DFT results

SrMnO3 (space group Pm-3m), start: r²SCAN
functional: spin-polarised G0W0 from r2SCAN
G0W0 quasiparticle energy of the lowest unoccupied d level measured from E_C (r2SCAN start): 0.00 eV